First-principles data

Within DFT (PBEsol), Nb$_4$B$_2$SnS (space group Amm2) is found to have a unit cell volume of 238.9 Å³ and a number of formula units Z of 2.
Al$_6$Ge$_5$ (aluminum germanide) (space group R-3c) was studied in r²SCAN+rVV10, where its unit cell volume (hexagonal axes, 66 atoms) equals 1317 Å³.
Co4HfZrSi4 (space group C2/m) was studied in PET-OMat-S (machine-learned potential), where its unit cell volume equals 269.1 Å³ and its number of atoms in the cell equals 20.
Within r²SCAN+rVV10, CuGaSn$_2$O$_6$ (copper gallium tin oxide) (space group R3) is found to have a unit cell volume (hexagonal axes, Z = 3) of 335.7 Å³ and a volume per atom of 11.19 Å³.
Within PET-MAD-S 1.6 (machine-learned potential), AgRbK$_2$Cl$_4$ (silver rubidium potassium chloride) (space group P2/m) is found to have a unit cell volume of 236.6 Å³ and a number of formula units Z of 1.
Y$_5$HfN$_4$ (yttrium hafnium nitride) (space group C2/m) was studied in r2SCAN meta-GGA, where its unit cell volume equals 346.0 Å³ and its number of atoms in the cell equals 20.
Within PET-OMAD-S (machine-learned potential), the Zr-Ta-Ru-Sn compound Zr$_2$TaRu$_6$Sn$_3$ (space group Cmmm) is found to have a unit cell volume (24 atoms) of 390.4 Å³.
manganosite (manganese(II) oxide) was studied in r²SCAN+U, where its unit cell volume equals 87.68 Å³, its number of formula units Z equals 4 and its volume per atom equals 10.96 Å³.
K$_3$SrNi$_2$F$_9$ (potassium strontium nickel fluoride) (space group P-3m1) was studied in r²SCAN+U, where its unit cell volume equals 228.9 Å³ and its number of atoms in the cell equals 15.
Ti$_6$GaSi (titanium gallium silicide) (space group Pm-3) was studied in HSE06 hybrid DFT, where its unit cell volume (Z = 1) equals 126.6 Å³.
Within rSCAN, TaTi2W3C3 (space group P3m1) is found to have a unit cell volume of 114.0 Å³ and a number of atoms in the cell of 9.
Li$_2$HfN$_2$ (lithium hafnium nitride) (space group P6$_3$mc) was studied in r2SCAN meta-GGA, where its unit cell volume equals 100.7 Å³ and its number of formula units Z equals 2.
Within optB88-vdW, CaTaO2N (space group Pmc21) is found to have a unit cell volume of 247.6 Å³ and a number of atoms in the cell of 20.
Within HSE06 hybrid DFT, the Au-Ni-In-Sn compound AuNi$_2$InSn$_4$ (space group P-3m1) is found to have a unit cell volume (Z = 1) of 164.7 Å³.
Within MACE-MPA-0 (machine-learned potential), RbBe$_2$BO$_3$F$_2$ (space group R32) is found to have a unit cell volume (hexagonal axes, 27 atoms) of 360.9 Å³ and a volume per atom of 13.37 Å³.
Within PET-OMat-S (machine-learned potential), Nb$_2$Ir$_2$SiGe (space group P-6m2) is found to have a unit cell volume of 92.53 Å³ and a number of formula units Z of 1.
Within r2SCAN meta-GGA, Ni2Ag15O3 (space group P-3m1) is found to have a unit cell volume of 305.8 Å³, a number of formula units Z of 1 and a volume per atom of 15.29 Å³.
Cd$_3$SnTe$_4$ (cadmium tin telluride) (space group Pm-3m) was studied in CHGNet 0.3.0 (machine-learned potential), where its unit cell volume equals 239.9 Å³ and its number of atoms in the cell equals 8.
Within PET-OMAD-S (machine-learned potential), InAlTe2 (space group Cc) is found to have a unit cell volume of 475.8 Å³ and a number of atoms in the cell of 16.
Within EAM (force field), the Ni-Co-Ag compound NiCo$_2$Ag (space group P4/mmm) is found to have a unit cell volume (Z = 1) of 51.49 Å³.
Within r²SCAN+rVV10, RbLi2PuBr6 (space group R3) is found to have a unit cell volume (hexagonal axes, Z = 3) of 889.2 Å³.
GaAl$_2$Sb$_3$ (gallium aluminum antimonide) (space group Immm) was studied in DFT (PBEsol), where its unit cell volume (Z = 2) equals 270.3 Å³.
MgGeSe2 (space group R-3m) was studied in r2SCAN meta-GGA, where its unit cell volume (hexagonal axes) equals 261.0 Å³ and its number of atoms in the cell equals 12.
Mg$_6$Se$_5$Te (space group P3m1) was studied in DFT (PBE), where its unit cell volume (12 atoms) equals 337.1 Å³ and its volume per atom equals 28.09 Å³.
Within DFT (PBEsol), cobalt monosilicide (space group Pmmn) is found to have a unit cell volume (4 atoms) of 43.53 Å³.
Within HSE06 hybrid DFT, GeSiS$_4$ (space group I-4) is found to have a unit cell volume of 281.4 Å³ and a number of formula units Z of 2.
Within r2SCAN meta-GGA, Fe$_3$Co$_3$Si$_2$ (iron cobalt silicide) (space group R3m) is found to have a unit cell volume (hexagonal axes, Z = 3) of 260.4 Å³.
lanthanum disilicide (space group P6$_3$mc) was studied in PET-MAD-S 1.6 (machine-learned potential), where its unit cell volume equals 139.8 Å³ and its number of formula units Z equals 2.
Zn$_2$SO (space group P-4m2) was studied in SevenNet-0 (machine-learned potential), where its unit cell volume equals 63.67 Å³ and its number of atoms in the cell equals 4.
Sr$_2$TiWO$_6$ (strontium titanium tungsten oxide) (space group P-1) was studied in r²SCAN+U, where its unit cell volume (Z = 1) equals 124.1 Å³ and its volume per atom equals 12.41 Å³.
RuSn2 (space group P42/mnm) was studied in PET-OMAD-S (machine-learned potential), where its unit cell volume equals 139.3 Å³ and its number of atoms in the cell equals 6.
Within N12, D03 Fe$_3$Ge is found to have a unit cell volume of 178.1 Å³ and a number of formula units Z of 4.